- CaNiTi$_{2}$O$_{6}$ (C2/c, #15): r²SCAN+U elastic tensor component C$_{46}$ -9.5 GPa